## LiTi₂NbIn₂ [P4/mmm]
r2SCAN meta-GGA results
calculated bandgap energy: 0.00 eV

## ScInAlN₃ [P3m1]
PW91 results
V/N: 11.0 Å3/atom